Computed values

When Mn2InAl [P4/mmm, No. 123] is calculated with PBEsol (remark: doubtful: the cells may differ in a second way, such as a distortion that only some of them made, so their differences needn't come from the stated change; another spin order may be lower), the magnetic moment is 4.84 μB/formula unit.
When Th2Ni3S2 [R-3m] is calculated with r2SCAN, the magnetic moment is 0.00 μB/formula unit.
We ran r2SCAN on V3Fe4Ga [Im-3m, No. 229] and found that its magnetic moment is 5.4 μB/formula unit.
We ran r²SCAN+rVV10 on BiGa2Se4 [P4/nnc, No. 126] and found that its magnetic moment is 0.00 μB/formula unit.
When Bi2FeO6 [C2, No. 5] is calculated with r2SCAN, the magnetic moment is 0.00 μB/formula unit.
We ran r2SCAN on Na11Hg2Cd2 [Cmm2] and found that its magnetic moment is 0.00 μB/formula unit.
When stillwellite-type BaBAsO5 is calculated with r²SCAN+rVV10, the magnetic moment is 0.00 μB/formula unit.
We ran PBE on Lu5In3 [P63/mcm] and found that its magnetic moment is 0.00 μB/formula unit.
When RaNb2O3(PO4)2 [R-3c, No. 167] is calculated with HSE06, the magnetic moment is 0.00 μB/formula unit.
We ran PBE on VB [Fm-3m, No. 225] and found that its magnetic moment is 0.00 μB/formula unit.
We ran r²SCAN+U+rVV10 on RbMoCl6 [C2/c, No. 15] and found that its magnetic moment is 1.00 μB/formula unit.
When Ca2SBr2 [P6_3/mmc, No. 194] is calculated with r²SCAN+rVV10, the magnetic moment is 0.00 μB/formula unit.
When Co10CuNi [Cm] is calculated with PBEsol (remark: doubtful: it relaxed to a cell whose proportions differ from the given one's by over 8%; another spin order may be lower), the magnetic moment is 16.1 μB/formula unit.
When LaNi2Ge3 [I4/mmm, No. 139] is calculated with r2SCAN, the magnetic moment is 0.00 μB/formula unit.
When MnO2 [I4/m, No. 87] is calculated with r²SCAN+U, the magnetic moment is 0.00 μB/formula unit.
When AgP2 [P21/c] is calculated with r²SCAN+rVV10, the magnetic moment is 0.00 μB/formula unit.
When CaTa2O6 [Pbcn] is calculated with HSE06, the magnetic moment is 0.00 μB/formula unit.
We ran HSE06 on Magnéli phase V4O7 and found that its magnetic moment is 0.00 μB/formula unit.
We ran r2SCAN on RhGeAs [Pmn2_1, No. 31] and found that its magnetic moment is 0.00 μB/formula unit.
When Rb2PuSnTe4 [P2/m, No. 10] is calculated with r²SCAN+rVV10, the magnetic moment is 4.67 μB/formula unit.
When CoAg [P-6m2] is calculated with PBE (remark: another spin order may be lower), the magnetic moment is 1.75 μB/formula unit.
When CsReO4 [F-43m, No. 216] is calculated with PBE0, the magnetic moment is 0.00 μB/formula unit.
We ran r2SCAN on Sr2Pt7Al12 [P-6] and found that its magnetic moment is 0.00 μB/formula unit.
When ScTaO4 [C2/m, No. 12] is calculated with r²SCAN0, the magnetic moment is 0.00 μB/formula unit.